Computed values

Formula & Symmetry & Method & Result \\
\hline
Au$_{2}$Sn$_{2}$Bi & P4/mbm, tetragonal & r²SCAN & density of states at the Fermi energy including spin-orbit interaction 0.43 per eV per atom \\
Zr$_{2}$Te & C2/m, monoclinic & r²SCAN+rVV10 & density of states at the Fermi energy including spin-orbit interaction 0.56 per eV per atom \\
BaSrCu$_{3}$CmO$_{7}$ & Pmm2, orthorhombic & r²SCAN+U & density of states at the Fermi energy including spin-orbit interaction 0.23 per eV per atom \\
HfTi2N3 & Immm & r²SCAN & density of states at the Fermi energy including spin-orbit interaction 0.40 per eV per atom; cohesive energy including spin-orbit coupling 6.85 eV/atom \\
Y$_{7}$BiP$_{5}$ & Cmcm, orthorhombic & r²SCAN+rVV10 & density of states at the Fermi energy including spin-orbit interaction 0.29 per eV per atom \\
Ca$_{2}$Pt$_{4}$Si$_{3}$Sb & P$\bar{4}$m2, tetragonal & r²SCAN & density of states at the Fermi energy including spin-orbit interaction 0.40 per eV per atom \\
TbPdSb$_{2}$ & P4/nmm, tetragonal & r²SCAN & density of states at the Fermi energy including spin-orbit interaction 0.56 per eV per atom \\
SrPtAg & P2$_{1}$/c, monoclinic & r²SCAN & density of states at the Fermi energy including spin-orbit interaction 0.26 per eV per atom \\
Tl2CdMoF6 & Fm-3m & r²SCAN+U & density of states at the Fermi energy including spin-orbit interaction 0.16 per eV per atom \\
TiPd6Pt & P4/mmm & r²SCAN & density of states at the Fermi energy including spin-orbit interaction 1.01 per eV per atom \\
CeRhPb & P$\bar{6}$2m, hexagonal & r²SCAN & density of states at the Fermi energy including spin-orbit interaction 1.70 per eV per atom \\
Hf$_{2}$Pd$_{9}$Au & P4/mmm, tetragonal & r²SCAN & density of states at the Fermi energy including spin-orbit interaction 0.32 per eV per atom \\
TaWS$_{4}$ & Cmm2, orthorhombic & r²SCAN+rVV10 & density of states at the Fermi energy including spin-orbit interaction 0.35 per eV per atom; cohesive energy including spin-orbit coupling 5.72 eV/atom \\
RaTc$_{2}$P$_{2}$ & I4/mmm, tetragonal & r²SCAN & density of states at the Fermi energy including spin-orbit interaction 0.64 per eV per atom \\
Ca$_{2}$PdPtZn & Imm2, orthorhombic & r²SCAN & density of states at the Fermi energy including spin-orbit interaction 0.40 per eV per atom \\
HfRh$_{5}$As & P4/mmm, tetragonal & r²SCAN & density of states at the Fermi energy including spin-orbit interaction 0.65 per eV per atom \\